* substitutional S on the Ge site at the GaAs/Ge(001) interface, at a coverage of 1.55 × 10¹⁴ atoms cm⁻²: hybrid DFT (HSE06) energy of the substitutional solute deep inside the Ge region, relative to the primary interface site 0.74 eV, energy at the substitutional site in the second Ge atomic layer relative to the main interface site 0.00 eV
* substitutional Sc impurity (Al or Ga site) at the AlN/GaN(0001) interface, at a coverage of 2.85 × 10¹⁴ atoms cm⁻²: DFT (r2SCAN) substitutional impurity energy on the gallium site in the bulk region of GaN, referenced to the principal interface site 0.09 eV, impurity energy on the gallium sublattice in the fifth atomic plane of GaN, referenced to the principal interfacial site 0.09 eV, solute energy measured from the principal interface site (substitutional for Ga, third GaN atomic plane) 0.08 eV, energy on the Ga site in the first atomic layer of GaN relative to the main interface site 0.10 eV, energy difference ΔE (Al site in the 2nd AlN atomic plane minus main interfacial site) 0.00 eV, substitutional impurity energy on the aluminum site in the bulk region of AlN, referenced to the principal interface site -0.05 eV
* interstitial Cl at the PtSi(110)/Si(111) interface, at a coverage of 1.3 × 10¹⁴ atoms cm⁻²: DFT (r2SCAN) (remark: another sort of site lies lower; a lone dopant may differ; an idealized interface; this method failed its lab check) interstitial energy in the silicon interior with respect to the main interface site 2.62 eV, energy at an interstitial site in the interface with respect to the main interfacial site 0.00 eV, energy on the Si site in the first atomic layer of PtSi relative to the main interface site -0.27 eV, substitutional impurity energy on the silicon site in the bulk region of PtSi, referenced to the principal interface site 3.00 eV, E_rel of an interstitial in the PtSi interior vs. the main interface site 5.04 eV, substitutional impurity energy on the platinum site in the bulk region of PtSi, referenced to the principal interface site 3.07 eV